Calculated properties

| Formula | Symmetry | Method | Vzz(K) [×10²¹ V/m²] | EFG asymmetry parameter η at the K site | Modulus of the potassium nuclear quadrupole coupling e²Qq/h [MHz] | Highest pure quadrupole resonance frequency of potassium [MHz] |
|---|---|---|---|---|---|---|
| Cs3KAu2Bi2 | Pm | r2SCAN+rVV10 | 0.32 | 0.06 | 0.468 | 0.234 |